Task: estimate the DFT-HSE06 result for LiPF6 (space group R-3, no. 148).
Answer: calculated band gap 10.93 eV

Task: estimate the DFT-PBEsol result for CuAgTi (space group I4mm, no. 107).
Answer: lowest optical phonon at the zone centre (negative if imaginary) 171.7 cm⁻¹

Q: What does rev-vdW-DF2 give for C2H8ClNOGe (space group P-1, no. 2) (pressurized to 3 GPa)?
A: The calculated band gap is 3.90 eV.

Q: What does r2SCAN+U and HSE06 give for Ti2MnGeO6 (space group R3, no. 146)?
A: The largest shear thickness coupling k2 is 12.4 %, the largest clamped film e31f is 2.34 C/m² and the largest harvesting figure is 15.0 GPa.

Task: estimate the DFT-r2SCAN result for Na3U2HfN6 (space group C2/m).
Answer: electrons per atom (filled shells, N 2p) 3.9 and band centre from the Fermi level (filled shells, N 2p) -3.21 eV

When GaBr3 (phase not stated) is measured, the formation enthalpy is -92.4 kcal/mol (298 K).
Task: estimate the DFT-r2SCAN result for GaBr3 (space group P2_1/c, no. 14).
Answer: energy of formation -0.94 eV per atom

Q: What does DFT-r2SCAN give for Pt3Cu3In2 (space group Pmmm)?
A: The energy of formation is -0.33 eV per atom.

Task: estimate the DFT-HSE06 result for Ag2GeO3 (space group Cmc21) (remark: doubtful: it relaxed to a cell whose proportions differ from the given one's by over 8%).
Answer: volume 15.1 Å³ per atom

Q: What does DFT-r2SCAN give for In3GaAl2As6 (space group Cm) (+2.4% biaxial strain in the (001) plane)?
A: The volume is 26.2 Å³ per atom.

Q: What does r2SCAN+rVV10 shifted to the HSE06 gap give for C8H4N16O2 (space group P2_1/c, no. 14)?
A: The refractive index at 589 nm (at 18° from c) is 1.93, the refractive index at 589 nm (along b) is 1.93 and the refractive index at 589 nm (at 19° from a) is 2.08.

Q: What does DFT-HSE06 give for a vacancy on the hydrogen sublattice in C16H10Cl4O6Zn (space group P-1, no. 2) (2i Wyckoff site with reduced coordinates (0.5, 0.63, 0.51))?
A: The transition level above valence band (0/-1) is 2.16 eV and the transition level below conduction band (0/-1) is 2.12 eV.

Task: estimate the r2SCAN+rVV10 result for Ca5Sb2 (space group C2/c, no. 15).
Answer: shear modulus 15.9 GPa, Young's modulus 40.6 GPa, Poisson ratio 0.28, density 3.13 g/cm³, hydrostatic bulk modulus 28.3 GPa and universal anisotropy index 1.3

Q: What does DFT-r2SCAN give for Nb4BaO5F (space group P4/mmm, no. 123)?
A: The elastic constant (C11) is 421 GPa, the elastic constant (C12) is 100 GPa, the elastic constant (C13) is 88.9 GPa, the elastic constant (C33) is 264 GPa, the elastic constant (C44) is 80.4 GPa and the elastic constant (C66) is 115 GPa.

Q: What does r2SCANh give for Al2BAs3 (space group I-4m2, no. 119) (pressurized to 4 GPa)?
A: The calculated smallest direct gap is 1.724 eV.

Task: estimate the r2SCAN with HSE06 band edges result for interstitial Li in Y(BH4)3 (space group Fm-3c).
Answer: unpaired electrons (charge +1) 0.00 and unpaired electrons (charge 0) 1

Q: What does DFT-r2SCAN give for the (010) surface of KNaCuSi4O10 (space group P-1) (ending in O over O)?
A: The empty surface states below conduction bottom is 1.37 eV and the tensile surface stress averaged over directions is 0.5 N/m.